Computed values

[r2SCAN with HSE06 band edges] monoclinic CdP4 in P2_1/c, V_Cd, defect formation energy minimized over growth conditions (remark: further charges may be stable): formation energy with Fermi level at valence band top (charge -2) = 1.55 eV
[r2SCAN with HSE06 band edges] MgSe2O5 in Pbcn, Al on Mg's site, in the growth that favours it most: formation energy with Fermi level at valence band top (charge +1) = -1.17 eV, formation energy with Fermi level at valence band top (charge 0) = 1.44 eV, formation energy with Fermi level at valence band top (charge -1) = 4.82 eV
[r2SCAN with HSE06 band edges] monoclinic ZrF4 in P2_1/c, H_i, defect formation energy minimized over growth conditions: formation energy with Fermi level at valence band top (charge +1) = -3.91 eV, formation energy with Fermi level at valence band top (charge 0) = 2.48 eV, formation energy with Fermi level at valence band top (charge -1) = 9.01 eV
[r2SCAN with HSE06 band edges] Bi2Al4O9 in Pbam, F on O's site, site 4g at 0.14 0.07 0, in the growth that favours it most (remark: further charges may be stable): formation energy with Fermi level at valence band top (charge +1) = -1.90 eV, formation energy with Fermi level at valence band top (charge 0) = 1.64 eV, formation energy with Fermi level at valence band top (charge -1) = 5.97 eV
[r2SCAN with HSE06 band edges] tetragonal SrHfO3 in I4/mcm, V_O, Wyckoff site 4a, (x, y, z) = (0, 0, 0.25), atomic chemical potentials minimizing the defect formation energy (remark: further charges may be stable; The perfect crystal gains by a distortion that a defect or a carrier set off in another calculation, so it is probably unstable at 0 K, and these numbers are for the undistorted form): formation energy with Fermi level at valence band top (charge +2) = -6.75 eV, formation energy with Fermi level at valence band top (charge +1) = -3.28 eV, formation energy with Fermi level at valence band top (charge 0) = 0.99 eV
[r2SCAN with HSE06 band edges] orthorhombic BeSeO3·H2O in P2_12_12_1, S_O, Wyckoff site 4a, (x, y, z) = (0.21, 0.83, 0.88), atomic chemical potentials minimizing the defect formation energy: formation energy with Fermi level at valence band top (charge +2) = 2.05 eV, formation energy with Fermi level at valence band top (charge +1) = 2.68 eV, formation energy with Fermi level at valence band top (charge 0) = 4.13 eV, formation energy with Fermi level at valence band top (charge -1) = 9.33 eV, formation energy with Fermi level at valence band top (charge -2) = 15.04 eV
[r2SCAN with HSE06 band edges] P2O5 in Fdd2, F on O's site, site 16b at 0.08 0.31 0.02, in the growth that favours it most: formation energy with Fermi level at valence band top (charge +1) = -2.95 eV, formation energy with Fermi level at valence band top (charge 0) = 1.81 eV, formation energy with Fermi level at valence band top (charge -1) = 6.03 eV
[r2SCAN with HSE06 band edges] high-temperature monoclinic BiPO4, Mg_Bi, defect formation energy minimized over growth conditions (remark: further charges may be stable): formation energy with Fermi level at valence band top (charge 0) = 2.26 eV, formation energy with Fermi level at valence band top (charge -1) = 3.48 eV
[r2SCAN with HSE06 band edges] orthorhombic AgTaS3 in Cmcm, N_S, Wyckoff position 8f (0, 0.33, 0.57), at the chemical potential limit most favorable to the defect: formation energy with Fermi level at valence band top (charge +1) = 2.10 eV, formation energy with Fermi level at valence band top (charge 0) = 2.47 eV, formation energy with Fermi level at valence band top (charge -1) = 3.23 eV
[r2SCAN with HSE06 band edges] orthorhombic CsNaTiO3 in Cmcm, H_i, defect formation energy minimized over growth conditions: formation energy with Fermi level at valence band top (charge +1) = -1.58 eV, formation energy with Fermi level at valence band top (charge 0) = 2.32 eV, formation energy with Fermi level at valence band top (charge -1) = 6.49 eV
[r2SCAN with HSE06 band edges] triclinic GaPSeS3 in P1, Si_Ga, defect formation energy minimized over growth conditions: formation energy with Fermi level at valence band top (charge +1) = -0.68 eV, formation energy with Fermi level at valence band top (charge -1) = 4.29 eV
[r2SCAN+rVV10 with HSE06 band edges] orthorhombic Cd4Te3Se in Pmm2, N_Te, 2g (0, 0.26, 0.76), in the defect's most favourable growth limit: formation energy with Fermi level at valence band top (charge +1) = 4.28 eV, formation energy with Fermi level at valence band top (charge 0) = 3.51 eV, formation energy with Fermi level at valence band top (charge -1) = 3.55 eV
[r2SCAN with HSE06 band edges] gamma-Y2Si2O7, Al_Si, defect formation energy minimized over growth conditions (remark: further charges may be stable): formation energy with Fermi level at valence band top (charge 0) = 2.35 eV, formation energy with Fermi level at valence band top (charge -1) = 3.52 eV
[r2SCAN with HSE06 band edges] LiGeSe2 in P-1, As on Se's site, site 2i at 0.29 0.78 0.4, in the growth that favours it most (remark: further charges may be stable): formation energy with Fermi level at valence band top (charge 0) = 0.98 eV, formation energy with Fermi level at valence band top (charge -1) = 1.89 eV
[r2SCAN+rVV10 with HSE06 band edges] monoclinic LaBi3Se6 in P2_1/m, Bi_Se, crystallographic site 2e at (0.57, 0.25, 0.4), synthesis conditions most favoring the defect (remark: further charges may be stable): formation energy with Fermi level at valence band top (charge +1) = 1.23 eV, formation energy with Fermi level at valence band top (charge 0) = 1.25 eV, formation energy with Fermi level at valence band top (charge -1) = 1.66 eV
[r2SCAN with HSE06 band edges] tetragonal GaAlP2 in I-42d, Pm_Ga, defect formation energy minimized over growth conditions: formation energy with Fermi level at valence band top (charge +2) = 3.28 eV, formation energy with Fermi level at valence band top (charge +1) = 2.75 eV, formation energy with Fermi level at valence band top (charge 0) = 2.45 eV, formation energy with Fermi level at valence band top (charge -2) = 7.86 eV
[r2SCAN+rVV10 with HSE06 band edges] CuAu-ordered InAlAs2 in P-4m2, Mg_In, defect formation energy minimized over growth conditions: formation energy with Fermi level at valence band top (charge 0) = 0.99 eV, formation energy with Fermi level at valence band top (charge -1) = 1.02 eV
[r2SCAN with HSE06 band edges] monoclinic Cu2Al2TeS3 in C2, S_Te, defect formation energy minimized over growth conditions (remark: Its formation energy is below zero at every Fermi level, so either the crystal takes up this defect in bulk, or a competing phase that would limit it isn't listed): formation energy with Fermi level at valence band top (charge 0) = -0.15 eV, formation energy with Fermi level at valence band top (charge -1) = 2.60 eV, formation energy with Fermi level at valence band top (charge -2) = 4.83 eV
[r2SCAN with HSE06 band edges] Ca5SeS4 in C2/m, interstitial S, in the growth that favours it most: formation energy with Fermi level at valence band top (charge +2) = 1.88 eV, formation energy with Fermi level at valence band top (charge +1) = 1.97 eV, formation energy with Fermi level at valence band top (charge 0) = 2.24 eV, formation energy with Fermi level at valence band top (charge -1) = 5.61 eV, formation energy with Fermi level at valence band top (charge -2) = 8.37 eV
[r2SCAN with HSE06 band edges] monoclinic K5Y2Si4O13F in P2_1/m, P_Si, crystallographic site 2e at (0.21, 0.25, 0.08), synthesis conditions most favoring the defect: formation energy with Fermi level at valence band top (charge +1) = -3.04 eV, formation energy with Fermi level at valence band top (charge -1) = 6.33 eV
[r2SCAN with HSE06 band edges] wurtz-stannite Ag2CdGeS4, Ge_Cd, defect formation energy minimized over growth conditions (remark: further charges may be stable): formation energy with Fermi level at valence band top (charge +2) = -0.48 eV, formation energy with Fermi level at valence band top (charge +1) = 0.11 eV, formation energy with Fermi level at valence band top (charge 0) = 0.69 eV
[r2SCAN with HSE06 band edges] GeAs2O4 in P21/c, Se on As's site, site 4e at 0.38 0.14 -0.0, in the growth that favours it most: formation energy with Fermi level at valence band top (charge +1) = 1.27 eV, formation energy with Fermi level at valence band top (charge 0) = 3.25 eV, formation energy with Fermi level at valence band top (charge -1) = 4.51 eV, formation energy with Fermi level at valence band top (charge -2) = 6.72 eV, formation energy with Fermi level at valence band top (charge -3) = 8.27 eV
[r2SCAN+rVV10 with HSE06 band edges] triclinic TaI2Cl3 in P-1, Cl_i, at the chemical potentials of the host's decomposition phases: formation energy with Fermi level at valence band top (charge +1) = 1.11 eV, formation energy with Fermi level at valence band top (charge 0) = 2.54 eV, formation energy with Fermi level at valence band top (charge -1) = 4.17 eV
[r2SCAN with HSE06 band edges] cubic TiSiO4 in F-43m, H_i, defect formation energy minimized over growth conditions: formation energy with Fermi level at valence band top (charge +1) = -1.75 eV, formation energy with Fermi level at valence band top (charge 0) = 2.40 eV, formation energy with Fermi level at valence band top (charge -1) = 7.10 eV
[r2SCAN with HSE06 band edges] rhombohedral Cu6Zn3As4S12 in R3, Cu_Zn, defect formation energy minimized over growth conditions (remark: further charges may be stable): formation energy with Fermi level at valence band top (charge 0) = 0.22 eV, formation energy with Fermi level at valence band top (charge -1) = 0.28 eV
[r2SCAN+rVV10 with HSE06 band edges] triclinic SbOF3 in P-1, V_F, 2i, frac. coords. 0.4 0.13 0.27, atomic μ fixed by the host's decomposition phases: formation energy with Fermi level at valence band top (charge +1) = -1.51 eV, formation energy with Fermi level at valence band top (charge 0) = 1.47 eV, formation energy with Fermi level at valence band top (charge -1) = 4.68 eV
[r2SCAN with HSE06 band edges] orthorhombic ZnSeO3 in Pnma, In_Zn, defect formation energy minimized over growth conditions (remark: further charges may be stable): formation energy with Fermi level at valence band top (charge +1) = -1.51 eV
[r2SCAN with HSE06 band edges] monoclinic Ca5ZnO6 in C2/m, Cl_O, 8j site at (0.24, 0.34, 0.75), most favorable growth conditions for the defect (remark: further charges may be stable): formation energy with Fermi level at valence band top (charge -1) = 8.59 eV
[r2SCAN with HSE06 band edges] monoclinic BiRuSe in P2_1/c, S_Se, defect formation energy minimized over growth conditions: formation energy with Fermi level at valence band top (charge +2) = 0.53 eV, formation energy with Fermi level at valence band top (charge 0) = 0.14 eV
[r2SCAN with HSE06 band edges] Ag2BeSnS4 in I-4, Tm on Ag's site, site 2c at 0 0.5 0.25, in the growth that favours it most: formation energy with Fermi level at valence band top (charge +2) = 0.00 eV, formation energy with Fermi level at valence band top (charge 0) = 3.15 eV
[r2SCAN with HSE06 band edges] AgPbAsS3 in P21/c, Tl on Pb's site, in the growth that favours it most: formation energy with Fermi level at valence band top (charge +1) = 0.34 eV, formation energy with Fermi level at valence band top (charge 0) = 0.66 eV, formation energy with Fermi level at valence band top (charge -1) = 1.01 eV
[r2SCAN with HSE06 band edges] strontianite (SrCO3), V_O, 8d (0.09, 0.03, 0.82), at the defect's most favourable chemical potentials: formation energy with Fermi level at valence band top (charge +2) = -2.29 eV, formation energy with Fermi level at valence band top (charge +1) = -0.80 eV, formation energy with Fermi level at valence band top (charge 0) = 1.67 eV, formation energy with Fermi level at valence band top (charge -1) = 7.28 eV, formation energy with Fermi level at valence band top (charge -2) = 13.09 eV